[r2SCAN] Sc7Cl10 [Cm]: total magnetic moment = 0.29 μB per formula unit
[r²SCAN+U] Y2FeRuO7 [Imma]: magnetic moment = 2.00 μB/formula unit
[r2SCAN] Pa2ZnSi2 [No. 127]: magnetic moment per formula unit = 0.00 μB
[r2SCAN] Mg5ZrPd4 [No. 123]: magnetic moment = 0.00 μB/formula unit
[r2SCAN] AcTh2 [No. 164]: total magnetic moment = 0.00 μB/formula unit
[r2SCAN] Na2BaSi4 [Ima2]: magnetic moment per formula unit = 0.00 μB
[r²SCAN+rVV10] ScReF7 [No. 107]: magnetic moment = 0.00 μB/formula unit
[PBE] Mg3Co3Al7 [No. 194]: net moment m per formula unit = 0.00 μB
[r2SCAN] Mg3Zr4N7 [No. 12]: total spin moment per formula unit = 0.00 μB
[r²SCAN-L] CrTe [I-4m2] (remark: not the ground state): total spin moment = 0.00 μB/formula unit
[r2SCAN] Ba2YNbO6 [No. 87]: magnetic moment per formula unit = 0.00 μB
[r2SCAN] Ta2MoB2 [P4/mbm]: net moment m per formula unit = 0.00 μB